Simulation summary

Formula, Symmetry, Method, Formation energy [eV per atom]
BaSrCu2Sb2, No. 44, SevenNet-l3i5 (machine-learned potential), -0.71
Cu2Ga2Se3S, No. 5, DFT (r2SCAN), -0.61
A15 vanadium-gallium, No. 223, PET-OMat-S (machine-learned potential), -0.17
ordered PbSe0.5S1.5, No. 42, PET-MAD-S 1.6 (machine-learned potential), -0.41